{"compound": "BaCO3", "space_group": "No. 182", "method": "DFT (r2SCAN)", "unit cell volume (Z = 2) [Å³]": 170.0, "volume per atom [Å³]": 17.00}
{"compound": "Ba3SrHgMn2O9", "space_group": "No. 150", "method": "r2SCAN+U", "unit cell volume [Å³]": 709.9, "number of formula units Z": 3}
{"compound": "YGa2", "space_group": "No. 191", "method": "DFT (r2SCAN)", "conventional cell volume (Z = 1) [Å³]": 62.48}
{"compound": "Hg2CdTe3", "space_group": "No. 9", "method": "r2SCAN+rVV10", "cell volume [Å³]": 832.6, "number of formula units Z": 4}
{"compound": "MgGa", "space_group": "No. 166", "method": "DFT (r2SCAN)", "conventional cell volume (hexagonal axes) [Å³]": 115.0, "number of atoms in the cell": 6}
{"compound": "Ca2PtPd", "space_group": "No. 225", "method": "SevenNet-l3i5 (machine-learned potential)", "unit-cell volume (Z = 4) [Å³]": 346.4}
{"compound": "LiNiSn2", "space_group": "No. 225", "method": "r2SCAN+rVV10", "volume of the unit cell [Å³]": 273.8, "number of formula units Z": 4}
{"compound": "rock-salt CsH", "space_group": "Fm-3m", "method": "DFT (PBEsol)", "cell volume V [Å³]": 243.8, "number of atoms in the cell": 8}
{"compound": "Nb8Cu", "space_group": "No. 139", "method": "DFT (r2SCAN)", "volume of the unit cell (18 atoms) [Å³]": 312.8}
{"compound": "MgCdSi2Sb2As2", "space_group": "No. 5", "method": "hybrid DFT (HSE06)", "unit cell volume [Å³]": 428.2, "number of formula units Z": 2}
{"compound": "YPtAlGe", "space_group": "Cmcm", "method": "DFT (PBEsol)", "conventional cell volume [Å³]": 303.9, "number of formula units Z": 4}
{"compound": "Hg3PI3", "space_group": "Pm", "method": "hybrid DFT (HSE06)", "conventional cell volume [Å³]": 260.6, "number of formula units Z": 1, "volume per atom [Å³]": 37.23}
{"compound": "GaNbS2", "space_group": "P-6m2", "method": "DFT (r2SCAN)", "unit-cell volume (4 atoms) [Å³]": 78.64}
{"compound": "Hg2GeTe4", "space_group": "No. 82", "method": "r2SCAN+rVV10", "volume of the unit cell (14 atoms) [Å³]": 456.0}
{"compound": "tetragonal SrZrO3", "space_group": "No. 140", "method": "MACE-MPA-0 (machine-learned potential)", "volume of the unit cell (Z = 4) [Å³]": 288.4, "volume per atom [Å³]": 14.42}
{"compound": "ZrNbGaC", "space_group": "No. 187", "method": "HSEsol", "unit cell volume (8 atoms) [Å³]": 121.0}
{"compound": "Cs2TaVCl12", "space_group": "No. 10", "method": "MACE-MPA-0 (machine-learned potential)", "volume of the conventional unit cell (16 atoms) [Å³]": 560.8, "volume per atom [Å³]": 35.05}
{"compound": "LaOH", "space_group": "No. 166", "method": "hybrid DFT (HSE06)", "unit cell volume (hexagonal axes) [Å³]": 280.9, "number of formula units Z": 6, "volume per atom [Å³]": 15.61}
{"compound": "Bi-I", "method": "vdW-DF-cx", "cell volume V (hexagonal axes) [Å³]": 207.2, "number of atoms in the cell": 6}
{"compound": "HgPb2Sn", "space_group": "No. 8", "method": "DFT (PBEsol)", "volume of the unit cell (8 atoms) [Å³]": 219.9}
{"compound": "AlGaS2Te", "space_group": "No. 25", "method": "SevenNet-l3i5+D3(BJ) (machine-learned potential)", "volume of the unit cell (Z = 4) [Å³]": 500.4}
{"compound": "Li2MgZnP2", "space_group": "No. 115", "method": "LAK", "unit cell volume (6 atoms) [Å³]": 101.5, "volume per atom [Å³]": 16.92}
{"compound": "Sc2HfZr3Al6", "space_group": "No. 5", "method": "DFT (PBEsol)", "remark": "doubtful: it relaxed to a cell whose proportions differ from the given one's by over 8%", "volume of the conventional unit cell [Å³]": 897.3, "number of formula units Z": 4}
{"compound": "Cs2S3", "space_group": "Cmc21", "method": "DFT (r2SCAN)", "volume of the conventional unit cell [Å³]": 703.7, "number of formula units Z": 4}